Calculated properties

Within rVV10, chromium nitride in I4/mmm, #139 is found to have a unit cell volume (Z = 2) of 36.24 Å³. Within PBE, Hf5Zr2N7 in C2/m is found to have a volume of the conventional unit cell of 330.4 Å³ and a number of atoms in the cell of 28. Within rVV10, WHf3S8 in P-6m2 is found to have a cell volume of 258.3 Å³, a number of formula units Z of 1 and a volume per atom of 21.53 Å³. Within PBEsol, Cd1 Se3 Zn2 in P3m1, #156 is found to have a unit cell volume (Z = 2) of 291.6 Å³. Ga1 Sr5 Zn4 in P4/mmm, #123 was studied in r2SCAN, where its unit cell volume equals 292.8 Å³ and its number of formula units Z equals 1. Within optB88-vdW, Y2Pd4SnSi3 in Amm2 is found to have a volume of the unit cell of 370.2 Å³ and a number of formula units Z of 2. LaRuGeSi2 in Fmm2 was studied in HSE06, where its unit cell volume equals 369.3 Å³ and its number of atoms in the cell equals 20. Ag1 Pd1 Zr1 in I4mm, #107 was studied in PBEsol, where its unit-cell volume equals 105.0 Å³ and its number of atoms in the cell equals 6. In2GaN2As in P3m1 was studied in r2SCAN, where its cell volume (Z = 1) equals 106.5 Å³. Within HSE06+D3, monoclinic silicon arsenide is found to have a unit cell volume (Z = 12) of 508.1 Å³ and a volume per atom of 21.17 Å³. rock salt yttrium nitride in Fm-3m, #225 was studied in LDA, where its volume of the conventional unit cell (8 atoms) equals 112.6 Å³ and its volume per atom equals 14.07 Å³. rock salt scandium monoselenide in Fm-3m, #225 was studied in HSE06, where its unit cell volume equals 160.6 Å³ and its number of atoms in the cell equals 8. Within r2SCAN, F6 In2 Sr1 in C2/c, #15 is found to have a conventional cell volume of 732.2 Å³ and a number of formula units Z of 4. hexagonal antiperovskite BiBa3N was studied in PET-OMAD-S (machine-learned potential), where its unit-cell volume equals 334.2 Å³ and its number of atoms in the cell equals 10. Within r2SCAN, Ga2 O2 Zn1 in P63/mmc, #194 is found to have a unit cell volume of 139.0 Å³, a number of atoms in the cell of 10 and a volume per atom of 13.90 Å³. Ni7InGe2 in I4/mmm was studied in r2SCAN, where its unit cell volume (20 atoms) equals 258.2 Å³. Within PBEsol, TiNbTlC in P-6m2 is found to have a cell volume V (8 atoms) of 121.8 Å³. NaGaSnO4 in P21/m was studied in r2SCAN, where its unit cell volume equals 182.1 Å³ and its number of atoms in the cell equals 14. Within r2SCAN, Ir1 Os1 W1 in Pnma, #62 is found to have a conventional cell volume of 175.3 Å³ and a number of formula units Z of 4. Within PBEsol, Ca2 Ir1 Sr1 in Cmcm, #63 is found to have a cell volume (Z = 4) of 475.8 Å³ and a volume per atom of 29.74 Å³. Within r2SCAN+rVV10, Ac1 Na1 Se4 Si1 in P21, #4 is found to have a cell volume V of 389.5 Å³, a number of atoms in the cell of 14 and a volume per atom of 27.82 Å³. P14 Sr3 in P21/c, #14 was studied in r2SCAN, where its cell volume V equals 810.6 Å³ and its number of formula units Z equals 2. As1 Cd1 In1 S1 in R3m, #160 was studied in HSE06+D3, where its unit-cell volume (hexagonal axes, Z = 3) equals 312.0 Å³. Cd2 Ga1 Na1 Se4 in I-42m, #121 was studied in r2SCAN+D3(BJ), where its unit cell volume equals 436.3 Å³ and its number of formula units Z equals 2.